First-principles data

cubic cobalt triantimonide (space group Im-3) by rVV10 -> unit cell volume (32 atoms) 784.0 Å³
tetragonal CHN by r²SCAN+rVV10 -> volume of the unit cell 73.49 Å³, number of atoms in the cell 6, volume per atom 12.25 Å³
gillespite (FeBaSi4O10) by PBE+U -> conventional cell volume (Z = 4) 953.0 Å³
orthorhombic MoW2S6O3 (space group Cmmm) by GGA-PBEsol -> unit cell volume (Z = 2) 542.4 Å³
hexagonal GaInSc2Se6 (space group P-6m2) by GGA-PBE -> cell volume V 263.0 Å³, number of atoms in the cell 10, volume per atom 26.30 Å³
RbH2PO4 (space group I-42d) by vdW-DF3-opt2 -> volume of the unit cell 409.9 Å³, number of formula units Z 4, volume per atom 12.81 Å³
orthorhombic SnCu2Ag (space group Amm2) by r²SCAN -> unit cell volume (Z = 4) 252.3 Å³, volume per atom 15.77 Å³
monoclinic PtFe2VSb8 (space group P2/m) by GGA-PBE -> cell volume (12 atoms) 265.0 Å³
ZnAl2Si4P2S (space group R3m) by r²SCAN -> cell volume (hexagonal axes) 609.9 Å³, number of formula units Z 3
tetragonal Al2CoFe (space group P4/mmm) by SCAN+rVV10 (remark: doubtful) -> volume of the conventional unit cell (4 atoms) 45.93 Å³
hexagonal Ag3Ni2Zr (space group P6/mmm) by LDA -> unit-cell volume (6 atoms) 94.22 Å³
monoclinic GeOTe (space group P2_1/m) by rev-vdW-DF2 -> unit-cell volume 131.7 Å³, number of atoms in the cell 6, volume per atom 21.95 Å³